Computed values

| Formula | Symmetry | Method | Result |
|---|---|---|---|
| Ca3Pd4Bi2 | C2/m, monoclinic | r²SCAN | Pd 4d electron count per atom (filled states) 9.6; mean energy of the filled palladium 4d states measured from the Fermi level -2.81 eV; Bi 6s electron count per atom (filled states) 1.8; mean energy of the filled bismuth 6s states measured from the Fermi level -11.33 eV; Bi 6p electron count per atom (filled states) 4.0; mean energy of the filled bismuth 6p states measured from the Fermi level -2.95 eV |
| Cu2GeF6 | P4_2/mnm, tetragonal | r²SCAN | F 2p electron count per atom (filled states) 5.6; mean energy of the filled fluorine 2p states measured from the Fermi level -7.06 eV |
| Sc2InAl2 | P4/mbm, tetragonal | r²SCAN | Al 3p electron count per atom (filled states) 2.4; mean energy of the filled aluminum 3p states measured from the Fermi level -2.65 eV |
| C34H8Cu4F20 | P-1 | r2SCAN+rVV10 | F 2p electron count per atom (filled states) 5.1; occupied F 2p band center relative to the valence band maximum -6.83 eV |
| GdCoAl5 | P4/mmm, tetragonal | r²SCAN | Al 3p electron count per atom (filled states) 2.0; mean energy of the filled aluminum 3p states measured from the Fermi level -3.32 eV |
| Ba4Mn2PtO10 | Cmce, orthorhombic | r2SCAN+U | O 2p electron count per atom (filled states) 5.1; occupied O 2p band center relative to the valence band maximum -2.51 eV |
| MgHgTe2 | C2/c | r2SCAN+rVV10 | Hg 5d electron count per atom (filled states) 9.9; occupied Hg 5d band center relative to the valence band maximum -6.63 eV; Te 5s electron count per atom (filled states) 1.9; occupied Te 5s band center relative to the valence band maximum -10.64 eV; Te 5p electron count per atom (filled states) 5.0; occupied Te 5p band center relative to the valence band maximum -1.88 eV |
| calcium copper ruthenate | Im-3, cubic | r²SCAN | Cu 3d electron count per atom (filled states) 9.2; mean energy of the filled copper 3d states measured from the Fermi level -3.28 eV; Ru 4d electron count per atom (filled states) 6.0; mean energy of the filled ruthenium 4d states measured from the Fermi level -3.80 eV; O 2p electron count per atom (filled states) 5.0; mean energy of the filled oxygen 2p states measured from the Fermi level -5.13 eV |
| Zr4Nb2Al3C3 | C2/c, monoclinic | r²SCAN | C 2p electron count per atom (filled states) 3.2; mean energy of the filled carbon 2p states measured from the Fermi level -3.59 eV |
| MgTi2CoIr2Ga2 | P-4m2 | r²SCAN | Ga 4s electron count per atom (filled states) 1.2; mean energy of the filled gallium 4s states measured from the Fermi level -7.65 eV; Ga 4p electron count per atom (filled states) 2.8; mean energy of the filled gallium 4p states measured from the Fermi level -3.63 eV |
| WRh2Pt | I4/mmm | r²SCAN | W 5d electron count per atom (filled states) 4.7; mean energy of the filled tungsten 5d states measured from the Fermi level -3.39 eV; Rh 4d electron count per atom (filled states) 8.2; mean energy of the filled rhodium 4d states measured from the Fermi level -3.11 eV; Pt 5d electron count per atom (filled states) 8.8; mean energy of the filled platinum 5d states measured from the Fermi level -4.08 eV |
| Cs2LiGa3F12 | R-3m, rhombohedral | r²SCAN | F 2p electron count per atom (filled states) 5.7; occupied F 2p band center relative to the valence band maximum -1.50 eV |
| C7H16ClN3SSn | P-1, triclinic | r2SCAN+rVV10 | N 2p electron count per atom (filled states) 3.4; occupied N 2p band center relative to the valence band maximum -4.60 eV; H 1s electron count per atom (filled states) 0.6; occupied H 1s band center relative to the valence band maximum -5.09 eV; Sn 5s electron count per atom (filled states) 1.1; occupied Sn 5s band center relative to the valence band maximum -7.41 eV |
| SrEu2UO6 | P2_1/c, monoclinic | r²SCAN | Eu 5d electron count per atom (filled states) 1.0; mean energy of the filled europium 5d states measured from the Fermi level -4.09 eV; Eu 4f electron count per atom (filled states) 6.6; mean energy of the filled europium 4f states measured from the Fermi level -0.65 eV; U 6d electron count per atom (filled states) 1.6; mean energy of the filled uranium 6d states measured from the Fermi level -4.85 eV |
| NaIrIn3 | Cmmm, orthorhombic | r²SCAN | Ir 5d electron count per atom (filled states) 8.2; mean energy of the filled iridium 5d states measured from the Fermi level -2.31 eV; In 5s electron count per atom (filled states) 1.2; mean energy of the filled indium 5s states measured from the Fermi level -5.56 eV; In 5p electron count per atom (filled states) 2.0; mean energy of the filled indium 5p states measured from the Fermi level -3.07 eV |
| Mg5In12Sn2 | C2/m, monoclinic | r²SCAN | Sn 5p electron count per atom (filled states) 2.5; mean energy of the filled tin 5p states measured from the Fermi level -3.03 eV |